First-principles data

Calculations on Mn4Fe2Ga3 (space group #164) with r²SCAN yield a site magnetic moment (max.) of 3.48 μB, a spontaneous magnetization of 1.80 T, an abs((N_↑ − N_↓)/(N_↑ + N_↓)) at E_F of 35 % and a lowest energy among non-FM spin configurations, referenced to FM of 20 meV per magnetic atom.